Compound  Space group  Functional  Result
TiTc(100)/tetragonal GeO2(100)  -  r2SCAN+rVV10  shortest distance across 1.82 Å; interface dipole -2.45 eV
CuY2KBr8  P-1  r2SCAN+rVV10  field gradient Vzz (Cu) -6.83 ×10²¹ V/m²; field gradient's asymmetry (Cu) 0.34; quadrupole coupling size (Cu) 36.3 MHz; highest NQR line (Cu) 18.5 MHz
Mo2ZnO4  P-1  r2SCAN+U  spontaneous polarisation 0.0 μC/cm²
RhW5Ta6  Immm  DFT (r2SCAN)  electrons per atom (filled shells, Ta 5d) 3.9; band centre from the Fermi level (filled shells, Ta 5d) -2.45 eV; electrons per atom (filled shells, W 5d) 5.0; band centre from the Fermi level (filled shells, W 5d) -2.21 eV; electrons per atom (filled shells, Rh 4d) 8.1; band centre from the Fermi level (filled shells, Rh 4d) -3.49 eV